Calculated properties

Q: What does GGA-PBEsol give for AlGaCu2Te2Se2 (C2)?
A: The average electron effective mass is 0.06 m_0.

Q: What does r²SCAN give for Al and Ta on each other's sites in AlTaO4 (Pbcn) (charge: 0)?
A: The formation energy of a pair of neighbouring anti-site defects is 2.09 eV.

Q: What does r2SCAN+rVV10 give for C4H8Cl2CuN2O4 (C2/c)?
A: The zz component of the N electric-field-gradient tensor in its principal axis system is 4.20 ×10²¹ V/m², the N quadrupolar asymmetry parameter ηQ is 0.22, the magnitude of the N quadrupole coupling constant is 2.07 MHz, the highest N NQR frequency is 1.67 MHz, the zz component of the Cu electric-field-gradient tensor in its principal axis system is -13.2 ×10²¹ V/m² and the Cu quadrupolar asymmetry parameter ηQ is 0.21.

Q: What does r²SCAN give for Cd3BeS4 (I-42m)?
A: The NLO coefficient d_powder is 9.90 pm/V, the maximum SHG coefficient d for parallel pump and harmonic polarizations is 13.5 pm/V and the Miller's delta is 0.114 pm/V.

Q: What does r²SCAN give for ZrPbO4 (P2_1)?
A: The bulk modulus B is 150 GPa.

Q: What does TM give for Ti4CN (Cmmm) (constrained to the Hf4CN lattice)?
A: The DOS near EF (about ±0.2 eV) is 0.707 states/eV per atom.

Q: What does GGA-PBEsol give for Lu2BaO4 (Fd-3m) (remark: without LO-TO splitting)?
A: The top zone-centre optical mode is 581 cm⁻¹.

Q: What does r²SCAN give for AuRbC2 (P4/mmm)?
A: The ΔE(VB1–VB2) is 0.00 eV.